First-principles data

- amorphous Ge37As26Ga6S31: r²SCAN+rVV10 (remark: a learned potential made the glass) density d 4.21 g/cm³
- TiGe₃O₈ (C222): r2SCAN ρ_calc 5.093 g/cm³, mean NN distance 1.893 angstrom, unit cell dimension a 5.259 angstrom, unit cell dimension b 9.286 angstrom, length of lattice vector c 5.258 angstrom, average distance between Ti and its 6 nearest neighbours 1.943 angstrom
- Ti₃MoRu₄ (P4/mmm): r2SCAN ρ_calc 9.243 g/cm³, mean NN distance 2.640 angstrom, unit cell dimension a 3.038 angstrom, length of lattice vector c 12.53 angstrom, mean Mo-site bond distance (CN = 8) 2.736 angstrom
- amorphous Al58Zr42 oxide: r²SCAN+rVV10 (remark: a learned potential made the glass) volumetric mass density 4.352 g/cm³, modulus of elasticity 148.091 GPa, average cation coordination 5.485, mean bond length 1.977 angstrom, energy of formation ΔEf -3.412 eV per atom